Calculated properties

compound & symmetry & theory & result \\
\hline
orthorhombic Au$_2$Ca$_8$Pt$_3$ & Cmmm & r²SCAN & hull distance 61 meV per atom; E$_{coh}$ 3.90 eV atom⁻¹; DOS at the Fermi level 0.39 per eV per atom; band value of the electronic specific heat coefficient 11.8 mJ/(mol K²); crystallographic density D$_x$ 6.15 g/cc; heat of formation with spin-orbit effects included -0.761 eV atom⁻¹ \\
orthorhombic CuLa$_2$Ni$_3$ & Fmmm & r²SCAN & hull distance 21 meV per atom; E$_{coh}$ 4.52 eV atom⁻¹; DOS at the Fermi level 0.51 per eV per atom; band value of the electronic specific heat coefficient 7.20 mJ/(mol K²); crystallographic density D$_x$ 7.35 g/cc \\
rhombohedral Co$_7$La$_3$Pt$_2$ & R$\bar{3}$m & r²SCAN & hull distance 275 meV per atom; E$_{coh}$ 4.85 eV atom⁻¹; DOS at the Fermi level 0.34 per eV per atom; band value of the electronic specific heat coefficient 9.6 mJ/(mol K²); crystallographic density D$_x$ 10.03 g/cc; heat of formation with spin-orbit effects included -0.161 eV atom⁻¹ \\
hexagonal Au$_2$In$_3$Mg$_3$ & P$\bar{6}$2m & r²SCAN & hull distance 22 meV per atom; E$_{coh}$ 2.76 eV atom⁻¹; DOS at the Fermi level 0.32 per eV per atom; band value of the electronic specific heat coefficient 6.08 mJ/(mol K²); crystallographic density D$_x$ 8.16 g/cc; heat of formation with spin-orbit effects included -0.370 eV atom⁻¹ \\
Y2SnGe2 & P4/mbm & r²SCAN & hull distance 27 meV per atom; E$_{coh}$ 4.63 eV atom⁻¹; DOS at the Fermi level 0.38 per eV per atom; band value of the electronic specific heat coefficient 4.50 mJ/(mol K²); crystallographic density D$_x$ 6.31 g/cc; heat of formation with spin-orbit effects included -0.773 eV atom⁻¹ \\
orthorhombic As$_4$BaNi$_2$ & Immm & r²SCAN & hull distance 53 meV per atom; E$_{coh}$ 3.81 eV atom⁻¹; DOS at the Fermi level 0.27 per eV per atom; band value of the electronic specific heat coefficient 4.41 mJ/(mol K²); crystallographic density D$_x$ 6.25 g/cc \\
tetragonal NiPtRh$_2$ & P4/mmm & r²SCAN & hull distance 32 meV per atom; E$_{coh}$ 5.34 eV atom⁻¹; DOS at the Fermi level 1.03 per eV per atom; band value of the electronic specific heat coefficient 9.68 mJ/(mol K²); crystallographic density D$_x$ 14.13 g/cc; heat of formation with spin-orbit effects included -0.036 eV atom⁻¹ \\
LaMgRh & Pnma & r²SCAN & hull distance 0.0 meV per atom; E$_{coh}$ 4.31 eV atom⁻¹; DOS at the Fermi level 0.50 per eV per atom; band value of the electronic specific heat coefficient 3.57 mJ/(mol K²); crystallographic density D$_x$ 6.52 g/cc \\
cubic IrPtTi$_6$ & Pm$\bar{3}$ & r²SCAN & hull distance 0.0 meV per atom; E$_{coh}$ 5.77 eV atom⁻¹; DOS at the Fermi level 0.74 per eV per atom; band value of the electronic specific heat coefficient 14.00 mJ/(mol K²); crystallographic density D$_x$ 8.86 g/cc; heat of formation with spin-orbit effects included -0.665 eV atom⁻¹ \\
orthorhombic AlAu$_2$Sn$_2$ & Cmc2$_1$ & r²SCAN & hull distance 83 meV per atom; E$_{coh}$ 3.54 eV atom⁻¹; DOS at the Fermi level 0.27 per eV per atom; band value of the electronic specific heat coefficient 3.10 mJ/(mol K²); crystallographic density D$_x$ 9.13 g/cc; heat of formation with spin-orbit effects included -0.163 eV atom⁻¹ \\
trigonal Ag$_3$Al$_6$Zn & P$\bar{3}$m1 & r²SCAN & hull distance 39 meV per atom; E$_{coh}$ 3.15 eV atom⁻¹; DOS at the Fermi level 0.27 per eV per atom; band value of the electronic specific heat coefficient 6.3 mJ/(mol K²); crystallographic density D$_x$ 5.65 g/cc \\
ScZrRuGa & P4mm & r²SCAN & hull distance 49 meV per atom; E$_{coh}$ 5.38 eV atom⁻¹; DOS at the Fermi level 0.32 per eV per atom; band value of the electronic specific heat coefficient 3.00 mJ/(mol K²); crystallographic density D$_x$ 7.16 g/cc \\
TiNb5C6 & C2/m & r²SCAN & hull distance 0.0 meV per atom; E$_{coh}$ 7.59 eV atom⁻¹; DOS at the Fermi level 0.35 per eV per atom; band value of the electronic specific heat coefficient 9.7 mJ/(mol K²); crystallographic density D$_x$ 7.30 g/cc \\
monoclinic Ba$_2$NSnZn & P2$_1$/m & r²SCAN+rVV10 & hull distance 41 meV per atom; E$_{coh}$ 3.54 eV atom⁻¹; DOS at the Fermi level 0.32 per eV per atom; band value of the electronic specific heat coefficient 3.75 mJ/(mol K²); crystallographic density D$_x$ 5.45 g/cc; heat of formation with spin-orbit effects included -0.660 eV atom⁻¹ \\
tetragonal InNb$_5$Ta$_4$ & P4/mmm & r²SCAN & hull distance 37 meV per atom; E$_{coh}$ 6.65 eV atom⁻¹; DOS at the Fermi level 0.99 per eV per atom; band value of the electronic specific heat coefficient 23.3 mJ/(mol K²); crystallographic density D$_x$ 11.79 g/cc; heat of formation with spin-orbit effects included -0.014 eV atom⁻¹ \\
cubic CoHfNiSn & F$\bar{4}$3m & r²SCAN & hull distance 131 meV per atom; E$_{coh}$ 5.13 eV atom⁻¹; DOS at the Fermi level 0.40 per eV per atom; band value of the electronic specific heat coefficient 3.80 mJ/(mol K²); crystallographic density D$_x$ 11.32 g/cc; heat of formation with spin-orbit effects included -0.379 eV atom⁻¹ \\